compound	space group	theory	result
tetragonal NaAlSe₂	I4/mcm	r2SCAN+rVV10	elongation of the Wulff shape 2.75; flatness of the equilibrium crystal shape 1; area fraction of the dominant facet family in the Wulff shape 35 %; weighted surface energy γ̄ (Wulff shape) 0.38 J/m2; 5 nm particle formation energy -1.130 eV/atom; sphericity (Wulff construction) 0.85
orthorhombic CuCrZrS₄	Imma	DFT-r2SCAN	elongation of the Wulff shape 1.07; flatness of the equilibrium crystal shape 1.09; area fraction of the dominant facet family in the Wulff shape 45 %; weighted surface energy γ̄ (Wulff shape) 0.67 J/m2; 5 nm particle formation energy -1.137 eV/atom; sphericity (Wulff construction) 0.89
rhombohedral Sc₅N₄	R-3m	DFT-r2SCAN	elongation of the Wulff shape 1; flatness of the equilibrium crystal shape 1.055; weighted surface energy γ̄ (Wulff shape) 1.37 J/m2; 5 nm particle formation energy -1.782 eV/atom
orthorhombic SrO₂	Immm	DFT-r2SCAN	elongation of the Wulff shape 1.47; flatness of the equilibrium crystal shape 1.092; weighted surface energy γ̄ (Wulff shape) 0.58 J/m2; 5 nm particle formation energy -2.001 eV/atom
tetragonal Ir₄BeGa₃	P4/mmm	DFT-r2SCAN	elongation of the Wulff shape 1; flatness of the equilibrium crystal shape 1; area fraction of the dominant facet family in the Wulff shape 66 %; weighted surface energy γ̄ (Wulff shape) 1.684 J/m2; 5 nm particle formation energy -0.318 eV/atom; sphericity (Wulff construction) 0.92
TaMoB	Cmcm	DFT-r2SCAN	elongation of the Wulff shape 1; flatness of the equilibrium crystal shape 1.04; area fraction of the dominant facet family in the Wulff shape 32 %; weighted surface energy γ̄ (Wulff shape) 3.36 J/m2; 5 nm particle formation energy -0.264 eV/atom; sphericity (Wulff construction) 0.96